{"compound": "hexagonal Sc8IrIn3", "space_group": "P6_3mc, hexagonal", "method": "r2SCAN", "cell volume [Å³]": 538.8, "number of atoms in the cell": 24}
{"compound": "Hf2TaPt9", "space_group": "P4/mmm", "method": "r2SCAN", "conventional cell volume [Å³]": 191.3, "number of formula units Z": 1}
{"compound": "tetragonal LaCrAl5", "space_group": "P4/mmm, tetragonal", "method": "r2SCAN", "cell volume V (Z = 1) [Å³]": 141.5, "volume per atom [Å³]": 20.21}
{"compound": "monoclinic La3Ag2Ga4", "space_group": "C2/m, monoclinic", "method": "PET-OMat-S (machine-learned potential)", "unit cell volume [Å³]": 432.9, "number of formula units Z": 2}
{"compound": "trigonal CoIr3Ni2Si3", "space_group": "P3m1, trigonal", "method": "PBE", "volume of the unit cell [Å³]": 130.5, "number of formula units Z": 1, "volume per atom [Å³]": 14.50}
{"compound": "cubic Hf4CN3", "space_group": "Pm-3m, cubic", "method": "r2SCAN", "volume of the conventional unit cell [Å³]": 94.42, "number of formula units Z": 1, "volume per atom [Å³]": 11.80}
{"compound": "Y6BSe3S2", "space_group": "C2/m", "method": "r2SCAN", "cell volume (Z = 2) [Å³]": 538.1}
{"compound": "In3Ga4AlTe8", "space_group": "P3m1", "method": "PET-OMat-S+D3(BJ) (machine-learned potential)", "unit cell volume [Å³]": 508.6, "number of formula units Z": 1}
{"compound": "monoclinic Pt3S4TeSe", "space_group": "Cm, monoclinic", "method": "rVV10", "unit cell volume (18 atoms) [Å³]": 381.5, "volume per atom [Å³]": 21.19}
{"compound": "bixbyite Al2O3", "method": "PET-OMat-S (machine-learned potential)", "unit cell volume (80 atoms) [Å³]": 723.8, "volume per atom [Å³]": 9.048}
{"compound": "tetragonal WPd2NiGe2", "space_group": "P-4m2, tetragonal", "method": "r2SCAN", "cell volume V (Z = 1) [Å³]": 89.40}
{"compound": "hexagonal Co3ZnGa3", "space_group": "P6_3/mmc, hexagonal", "method": "r2SCAN", "volume of the conventional unit cell [Å³]": 180.0, "number of atoms in the cell": 14, "volume per atom [Å³]": 12.86}
{"compound": "hexagonal NaNbO2", "space_group": "P6_3/mmc, hexagonal", "method": "r2SCAN", "conventional cell volume [Å³]": 86.96, "number of formula units Z": 2}
{"compound": "hexagonal ZrAl3", "space_group": "P6_3/mmc, hexagonal", "method": "r2SCAN", "conventional cell volume (Z = 2) [Å³]": 137.5}
{"compound": "orthorhombic B4NPAs2", "space_group": "Pmm2, orthorhombic", "method": "PBE+D3(BJ)", "cell volume (Z = 1) [Å³]": 118.0}
{"compound": "TaCo4Au", "space_group": "F-43m", "method": "LDA", "cell volume V (Z = 4) [Å³]": 285.7}